When rosiaite-type strontium metaantimonate is calculated with G₀W₀@r2SCAN, before the exciton, the computed band gap by G0W0, before the exciton is 5.68 eV. We ran r2SCAN+U on potassium chromate(V) [Fmm2, orthorhombic] and found that its bulk over shear modulus is 1.93, its longitudinal sound speed is 4.63 km/s, its transverse sound speed is 2.56 km/s, its mean sound speed is 2.86 km/s, its Debye temperature is 329 K and its minimum lattice thermal conductivity is 0.81 W/(m K). When a hexagonal titanium(0001)/hexagonal dihafnium sulfide (0001) junction is calculated with r2SCAN+rVV10, the work of separation is 4.05 J/m², the shortest distance across is 2.78 Å and the contact potential is 0.207 eV. When Sc3Rh4Sb [R-3m, rhombohedral] is calculated with DFT (r2SCAN), the interband ε2 (3 eV) is 9.1 and the interband ε2 (5 eV) is 15. When vanadium replacing niobium in cubic double perovskite strontium aluminum niobate is calculated with r2SCAN with HSE06 band edges, the emission width at 300 K (hole capture at charge -1) is 0.65 eV. When Zr2Ni2Rh4B [I4/mmm, tetragonal] is calculated with DFT (r2SCAN), the electrons per atom (filled shells, B 2p) is 2.5 and the band centre from the Fermi level (filled shells, B 2p) is -4.84 eV. When the (010) CuNbO3 surface [P-1, triclinic] (thickness t = 9.0 Å) is calculated with hybrid DFT (HSE06) (remark: doubtful: it includes the strain energy of another functional's geometry), the surface energy is 0.55 J/m2. When glassy 65ZrO2–35TiO2 (mol%) is calculated with DFT (r2SCAN) (remark: a learned potential made the glass), the static dielectric constant is 25.332. When a rhombohedral HgIn(01-12)/orthorhombic Sr2Sn(100) junction is calculated with r2SCAN+rVV10 (remark: this method failed a lab check: work of separation), the work of separation is 1.29 J/m². We ran r2SCAN+rVV10 on aluminium thiophosphate [I222, orthorhombic] (calculated at 300 K) and found that its median free path (heat carriers) is 21 nm, its median speed (heat carriers) is 5.0 km/s and its median lifetime (heat carriers) is 3.8 ps. When Ag2CuP2O7 [C2/c, monoclinic] is calculated with r2SCAN+U, the mean Bader charge (Ag) is 0.73 e, the mean Bader charge (Cu) is 1.29 e, the mean Bader charge (P) is 3.86 e and the mean Bader charge (O) is -1.50 e. We ran hybrid DFT (HSE06) on Rb2Ba3Cu2Sb2S10 [C2/m] and found that its computed least direct gap is 2.37 eV, its computed band gap with spin-orbit coupling is 2.31 eV and its computed least direct gap with spin-orbit coupling is 2.36 eV. When TiTaNi2Si4 [Pmm2, orthorhombic] is calculated with DFT-PBEsol, the transverse speed of sound in a polycrystal is 3.246 km/s and the elastic Debye temperature is 457.6 K. We ran HSE06 + spin-orbit coupling on holes in Ag2CdSnS4 [Pc] and found that its Seebeck coefficient at 600 K (doping 1e+18 per cm³) is 681 μV/K, its Seebeck coefficient at 600 K (doping 1e+19 per cm³) is 483 μV/K, its Seebeck coefficient at 600 K (doping 1e+20 per cm³) is 289 μV/K and its Seebeck coefficient at 600 K (doping 1e+21 per cm³) is 119 μV/K. When ScMgAu6 [C2/m, monoclinic] is calculated with DFT (r2SCAN), the states at the Fermi level is 0.38 per eV per atom. When amorphous Ga0.9Zr0.1O1.55 on 4H-SiC is calculated with DFT (r2SCAN) (remark: a learned potential made the glass), the insulator density is 5.057 g/cm³ and the insulator's optical permittivity is 3.526.